Calculated properties

Crystal & Space group & Theory & Remark & Result \\
\hline
Li4AgFeCl8 & C2/m & r2SCAN+U & - & magnetic moment 0.00 μB/formula unit \\
Sr2TiRuO6 & P4/mmm & DFT (PBEsol) & - & magnetic moment 0.10 μB/formula unit \\
ZnGa6PbAs8 & F-43m & r2SCAN meta-GGA & - & net magnetic moment 0.00 μB per formula unit \\
α-dirubidium telluride & - & r2SCAN meta-GGA & - & magnetic moment 0.00 μB/formula unit \\
Cs2RbBiF6 & Fm-3m & DFT (PBE) & - & magnetic moment 0.00 μB/formula unit \\
PdSn2 & Fm-3m & r2SCAN meta-GGA & - & total spin moment 0.00 μB per formula unit \\
Cs2MnF6 (caesium hexafluoromanganate(IV)) & Fm-3m & rVV10+U & - & magnetic moment 3.00 μB per formula unit \\
CoFe2SiN4 & Pmn2_1 & r2SCAN meta-GGA & - & total magnetic moment per formula unit 0.00 μB \\
CaBe2Ge2-type TbIr2Si2 & - & HSE06 hybrid DFT & other calculations of this phase find no net moment & total spin moment 6.24 μB/formula unit \\
Ba3In2MoO9 & P-3m1 & r2SCAN meta-GGA & - & magnetic moment per formula unit 0.00 μB \\
ThCuSn & I41md & DFT (PBE) & - & total magnetic moment 0.00 μB/formula unit \\
Cu4ZnO3 & P2/m & r2SCAN meta-GGA & - & total spin moment per formula unit 0.06 μB \\
Ni2Co2SeS7 & P1 & r2SCAN meta-GGA & - & total spin moment 2.00 μB/formula unit \\
Ga3AlO6 & R-3 & HSE06 hybrid DFT & - & total magnetic moment 0.00 μB/formula unit \\
V2Co3Al & P4/mmm & r2SCAN meta-GGA & another spin order may be lower & magnetic moment 4.15 μB/formula unit \\
BaAg3ZnTa3O12 & R-3 & r2SCAN meta-GGA & - & total spin moment 2.0 μB/formula unit \\
YPtSi & Pnma & r2SCAN meta-GGA & - & magnetic moment 0.00 μB per formula unit \\
Fe3Ni13 & P-6m2 & r2SCAN meta-GGA & - & total magnetic moment 18.35 μB per formula unit \\
MnCu2 & Cmme & r2SCAN meta-GGA & - & net magnetic moment 0.00 μB per formula unit \\
TiMnPtTl & F-43m & HSE06 hybrid DFT & doubtful; another spin order may be lower & net magnetic moment 3.26 μB per formula unit \\
HfVO4 & P21/c & PBE+U & - & magnetic moment 1.00 μB per formula unit \\
MgCuBe & Imma & DFT (PBE) & - & magnetic moment 0.00 μB/formula unit \\
LiTmO2 & I41/amd & r2SCAN meta-GGA & 4f moments left out & magnetic moment 0.00 μB per formula unit \\
CaV2O6 (calcium metavanadate) & I4/mmm & r2SCAN meta-GGA & - & total magnetic moment 0.00 μB/formula unit \\
Ba2SrTa2O5N2 & I4/mmm & r2SCAN meta-GGA & - & total spin moment 0.00 μB per formula unit \\
CsLi2Pt3 & P6/mmm & DFT (PBE) & - & net moment per formula unit 0.00 μB \\
TlPtSe & P2_13 & r2SCAN meta-GGA & - & net magnetic moment 0.00 μB per formula unit \\
CrNbO3 & R-3c & HSE06 hybrid DFT & another spin order may be lower & total magnetic moment 5.0 μB/formula unit \\
InC & P-3m1 & r2SCAN+rVV10 & - & total spin moment per formula unit 0.00 μB \\
Li5V4O8 & F-43m & PW91 & not the ground state & magnetic moment 8.91 μB per formula unit \\
MnIrZn2 & Fm-3m & r2SCAN meta-GGA & - & total spin moment 0.00 μB per formula unit \\
RbZnNpS3 & Cmcm & r2SCAN+rVV10 & - & total magnetic moment 0.00 μB/formula unit \\